Task: estimate the r²SCAN+U result for a random alloy of BaCrxCo1−xP2O7 (x = 0.25) (P-1, no. 2).
Answer: average magnitude of the local Co spin moment (atomic spheres) 2.59 μB and average magnitude of the local Cr spin moment (atomic spheres) 3.12 μB